First-principles data

With r²SCAN+rVV10, we obtain for C8H6O6Pb (P-1) a formation energy of -0.7 eV per atom.
Calculations on LaPdSc (P4/nmm) with r²SCAN yield a quadrupole coupling size (Sc) of 10.8 MHz, a highest NQR line (Sc) of 2.32 MHz, a field gradient Vzz (Pd) of 7.11 ×10²¹ V/m², a field gradient's asymmetry (Pd) of 0.00, a quadrupole coupling size (Pd) of 113 MHz and a highest NQR line (Pd) of 34.0 MHz.
Calculations on barium zinc fluoride (Cmc2$_1$) with r²SCAN+rVV10 yield a bulk modulus of 63 GPa.
With WC, we obtain for GaInPSb (Pmm2) a volume of 27 Å³ per atom.